palladium zinc arsenide (Pd6Zn5As) in Immm, No. 71; r2SCAN meta-GGA; number of electrons in occupied 4p states per As atom 3.8; As 4p-band center vs. EF (occupied states) -4.57 eV
lanthanum nickel carbide (La3NiC4) in C2/m, No. 12; r2SCAN meta-GGA; number of electrons in occupied 2p states per C atom 3.1; C 2p-band center vs. EF (occupied states) -5.03 eV
Gd-Cu-Pb compound GdCuPb in P63/mmc, No. 194; r2SCAN meta-GGA; number of electrons in occupied 6s states per Pb atom 1.5; Pb 6s-band center vs. EF (occupied states) -9.25 eV; number of electrons in occupied 6p states per Pb atom 3.3; Pb 6p-band center vs. EF (occupied states) -2.39 eV
Y3Au2Zn4 in C2/m; r2SCAN meta-GGA; number of electrons in occupied 4d states per Y atom 2.4; Y 4d-band center vs. EF (occupied states) -2.24 eV; number of electrons in occupied 5d states per Au atom 9.6; Au 5d-band center vs. EF (occupied states) -4.98 eV; number of electrons in occupied 3d states per Zn atom 9.9; Zn 3d-band center vs. EF (occupied states) -7.33 eV